TaS2 in R-3m by r2SCAN+rVV10 → energy above the hull (EAH) 26 meV per atom, cohesion energy 6.01 eV/atom, density of states at the Fermi energy 0.48 per eV per atom, unrenormalised electronic heat capacity coefficient 3.42 mJ/(mol K²), calculated density 6.88 g/cm3, ΔH_f (incl. SOC) -1.177 eV/atom; vs observed: TaS2 (1T, P-3m1): Sommerfeld coefficient = 2.7 mJ/(mol K²) (quenched with excess S; low-temperature points deviate upward, low-temperature heat capacity); TaS2 (hexagonal): density = 6.86 g/cm³ (298 K); TaS2 (phase not stated): cohesive energy = 5.87 eV per atom, formation enthalpy = -84.6 kcal/mol (298 K)
HfZr3Si4 in Pm by r²SCAN → energy above the hull (EAH) 1 meV per atom, cohesion energy 6.21 eV/atom, density of states at the Fermi energy 0.21 per eV per atom, unrenormalised electronic heat capacity coefficient 4.00 mJ/(mol K²), calculated density 6.71 g/cm3, ΔH_f (incl. SOC) -0.949 eV/atom
U2Os3Si5 in C2/c by r²SCAN → energy above the hull (EAH) 0.0 meV per atom, cohesion energy 6.48 eV/atom, density of states at the Fermi energy 0.49 per eV per atom, unrenormalised electronic heat capacity coefficient 11.6 mJ/(mol K²), calculated density 11.86 g/cm3, ΔH_f (incl. SOC) -0.621 eV/atom
Ti3CSbN in P-3m1 by r²SCAN → energy above the hull (EAH) 93 meV per atom, cohesion energy 5.93 eV/atom, density of states at the Fermi energy 0.54 per eV per atom, unrenormalised electronic heat capacity coefficient 7.68 mJ/(mol K²), calculated density 6.20 g/cm3, ΔH_f (incl. SOC) -1.099 eV/atom
Sc4C2F in R-3m by r²SCAN → energy above the hull (EAH) 30 meV per atom, cohesion energy 5.91 eV/atom, density of states at the Fermi energy 0.49 per eV per atom, unrenormalised electronic heat capacity coefficient 8.12 mJ/(mol K²), calculated density 3.51 g/cm3
LiZn5F12 in Cmmm by r²SCAN → energy above the hull (EAH) 0.0 meV per atom, cohesion energy 3.60 eV/atom, density of states at the Fermi energy 0.30 per eV per atom, unrenormalised electronic heat capacity coefficient 12.8 mJ/(mol K²), calculated density 4.65 g/cm3
Zr4IrPd in P4/mcc by r²SCAN → energy above the hull (EAH) 22 meV per atom, cohesion energy 6.27 eV/atom, density of states at the Fermi energy 1.04 per eV per atom, unrenormalised electronic heat capacity coefficient 14.76 mJ/(mol K²), calculated density 9.08 g/cm3, ΔH_f (incl. SOC) -0.607 eV/atom
V2Ni9Pt in P4/mmm by r²SCAN → energy above the hull (EAH) 49 meV per atom, cohesion energy 4.89 eV/atom, density of states at the Fermi energy 0.49 per eV per atom, unrenormalised electronic heat capacity coefficient 13.7 mJ/(mol K²), calculated density 10.23 g/cm3, ΔH_f (incl. SOC) -0.151 eV/atom
Zr2Rh in Pnma by r²SCAN → energy above the hull (EAH) 0.0 meV per atom, cohesion energy 6.20 eV/atom, density of states at the Fermi energy 0.77 per eV per atom, unrenormalised electronic heat capacity coefficient 5.43 mJ/(mol K²), calculated density 7.79 g/cm3
Mg5Au2Bi2 in Cmce by r²SCAN → energy above the hull (EAH) 68 meV per atom, cohesion energy 2.60 eV/atom, density of states at the Fermi energy 0.32 per eV per atom, unrenormalised electronic heat capacity coefficient 6.84 mJ/(mol K²), calculated density 7.53 g/cm3, ΔH_f (incl. SOC) -0.389 eV/atom
Au3TiTe4 in P-43m by r2SCAN+rVV10 → energy above the hull (EAH) 60 meV per atom, cohesion energy 3.59 eV/atom, density of states at the Fermi energy 0.60 per eV per atom, unrenormalised electronic heat capacity coefficient 11.28 mJ/(mol K²), calculated density 8.26 g/cm3, ΔH_f (incl. SOC) -0.295 eV/atom
La7Ir2Sn2 in Imm2 by r²SCAN → energy above the hull (EAH) 96 meV per atom, cohesion energy 5.10 eV/atom, density of states at the Fermi energy 0.95 per eV per atom, unrenormalised electronic heat capacity coefficient 24.5 mJ/(mol K²), calculated density 7.72 g/cm3, ΔH_f (incl. SOC) -0.701 eV/atom
Hf2Pd9Ag in P4/mmm by r²SCAN → energy above the hull (EAH) 4 meV per atom, cohesion energy 5.00 eV/atom, density of states at the Fermi energy 0.39 per eV per atom, unrenormalised electronic heat capacity coefficient 11.0 mJ/(mol K²), calculated density 12.52 g/cm3, ΔH_f (incl. SOC) -0.626 eV/atom
TiRhZn in P-3m1 by r²SCAN → energy above the hull (EAH) 26 meV per atom, cohesion energy 4.51 eV/atom, density of states at the Fermi energy 0.46 per eV per atom, unrenormalised electronic heat capacity coefficient 3.27 mJ/(mol K²), calculated density 8.30 g/cm3
Pr2WC2 in P42/mnm by r²SCAN (remark: 4f levels left out) → energy above the hull (EAH) 0.0 meV per atom, density of states at the Fermi energy 0.52 per eV per atom, unrenormalised electronic heat capacity coefficient 6.15 mJ/(mol K²), calculated density 9.06 g/cm3, ΔH_f (incl. SOC) -0.243 eV/atom
Sr3Mg11 in Immm by r²SCAN → energy above the hull (EAH) 61 meV per atom, cohesion energy 1.75 eV/atom, density of states at the Fermi energy 0.55 per eV per atom, unrenormalised electronic heat capacity coefficient 18.1 mJ/(mol K²), calculated density 2.15 g/cm3